Simulation summary

LaZn₂In intermetallic (Fm3̄m) / r²SCAN / cell volume V (Z = 4) 351.5 Å³ / volume per atom 21.97 Å³
Ga5N2P3 (R3m) / HSE06 / cell volume V (hexagonal axes, 30 atoms) 497.3 Å³
TlGaBi₂ intermetallic (P4/mmm) / SevenNet-0 (machine-learned potential) / cell volume V (Z = 1) 119.6 Å³
Cd₂Zn₂SSeTe₂ (Pmm2) / MACE-MPA-0 (machine-learned potential) / cell volume V 230.4 Å³ / number of formula units Z 1
LiTbMg4 (F-43m) / r²SCAN / cell volume V 600.5 Å³ / number of formula units Z 4
Zn₆SeO₅ (P31m) / PET-MAD-S 1.6+D3(BJ) (machine-learned potential) / cell volume V 156.6 Å³ / number of formula units Z 1
GaCu₂Se₂I (Cmc2₁) / r2SCAN+rVV10 / cell volume V (24 atoms) 553.9 Å³
CaCdO2 (P4/mmm) / r²SCAN / cell volume V (4 atoms) 53.36 Å³
strontium hafnium ruthenium oxide (Sr₂HfRuO₆) (Fm3̄m) / r²SCAN / cell volume V (40 atoms) 518.8 Å³
CrRhPtPd intermetallic (P4mm) / MACE-MPA-0 (machine-learned potential) / cell volume V (4 atoms) 57.44 Å³ / volume per atom 14.36 Å³
MgAu2SiSe4 (Pmn21) / PET-MAD-S 1.6 (machine-learned potential) / cell volume V (16 atoms) 400.7 Å³
Cr2ZrTe4 (Cm) / r2SCAN+rVV10 / cell volume V 366.1 Å³ / number of atoms in the cell 14
Ra4ZrO6 (R-3c) / r²SCAN / cell volume V (hexagonal axes) 1314 Å³ / number of atoms in the cell 66 / volume per atom 19.91 Å³
Ag₃In₅ intermetallic (Cm) / HSE06 / cell volume V 363.3 Å³ / number of formula units Z 2
MnSi₂Bi (P1̄) / r2SCAN+rVV10 / cell volume V 1446 Å³ / number of atoms in the cell 80 / volume per atom 18.08 Å³
silicon carbide (R3m) / GFN1-xTB (tight binding) (remark: doubtful: it relaxed to a cell whose proportions differ from the given one's by over 8%) / cell volume V (hexagonal axes, Z = 12) 291.7 Å³ / volume per atom 12.15 Å³
titanium aluminum cadmium phosphide (Ti₁₂AlCd₃P₂) (P6̄) / rMS-RPBEl / cell volume V 310.1 Å³ / number of atoms in the cell 18
Yb2Ni12P7 (P-6) / GGA-PBE / cell volume V 260.4 Å³ / number of atoms in the cell 21
silver platinum oxide (AgPtO₂) (P2/m) / r²SCAN / cell volume V 107.9 Å³ / number of atoms in the cell 8
W₂NiAl₃ intermetallic (R3̄m) / OFR2 / cell volume V (hexagonal axes) 242.9 Å³ / number of formula units Z 3
PtPdPb intermetallic (C2/m) / GGA-PBEsol / cell volume V (12 atoms) 214.5 Å³ / volume per atom 17.88 Å³
half-Heusler FeTiSb / r²SCAN / cell volume V (Z = 4) 215.8 Å³
indium titanium oxide (In₂TiO₃) (Pnma) / GGA-PBEsol / cell volume V 410.9 Å³ / number of formula units Z 4
B1 yttrium nitride / GGA-PBEsol / cell volume V (Z = 4) 114.4 Å³ / volume per atom 14.30 Å³
BeGeN₂ (I4̄2d) / HSE06 / cell volume V (16 atoms) 146.1 Å³ / volume per atom 9.132 Å³
rubidium zinc arsenide (Rb₂Zn₅As₄) (Cmcm) / r2SCAN+rVV10 / cell volume V 954.4 Å³ / number of formula units Z 4 / volume per atom 21.69 Å³
CrZrB₂O₆ (P1̄) / r2SCAN+U / cell volume V (Z = 1) 103.9 Å³
copper aluminum sulfide (Cu₃Al₂S₆) (R3) / GGA-PBEsol / cell volume V (hexagonal axes) 617.2 Å³ / number of atoms in the cell 33
CoPt3 (Pm-3m) / PET-OMat-S (machine-learned potential) / cell volume V (Z = 1) 58.52 Å³ / volume per atom 14.63 Å³
digallium pentatelluride (I4/m) / r²SCAN / cell volume V (14 atoms) 458.2 Å³
rubidium neptunium tantalum oxide (RbNpTaO₆) (Imma) / r2SCAN+U / cell volume V 614.2 Å³ / number of atoms in the cell 36
GaZnSi₂P₄ (C2) / r2SCAN+rVV10 / cell volume V (Z = 16) 2460 Å³ / volume per atom 19.22 Å³